DFT results

With HSE06+D3, we obtain for C4H16Cl6N2Pt (Immm) (P = 8 GPa) a lattice constant a of 6.443 Å, a unit cell dimension b of 9.785 Å, a cell parameter along the c axis of 8.900 Å, a mass per unit volume of 2.959 g/cc, an average nearest-neighbor distance of 1.358 Å and a minimum distance from C to its nearest neighbors of 1.079 Å.
Calculations on Ag2ScInSe4 (I-4) with r²SCAN+rVV10 yield an abs(C_Q) for In of 14.0 MHz, a max. NQR freq. (In) of 2.34 MHz, a zz component of the Se electric-field-gradient tensor in its principal axis system of 15.7 ×10²¹ V/m² and an EFG asymmetry (Se) of 0.43.